* ZnSi7P2 (P-4m2), carriers: electrons: HSE06 electron mass in HSE06, in the lightest direction 0.40 mₑ, assured density-of-states mass of the electrons in HSE06 0.73 mₑ, complexity factor of the electrons in HSE06 3.2, assured complexity factor of the electrons in HSE06 1.9, least vertical distance from the electrons' band to the next, near its edge, in HSE06 0.01 eV, least vertical distance from the electrons' band to the next, near its edge, in HSE06, up to 5 eV 0.01 eV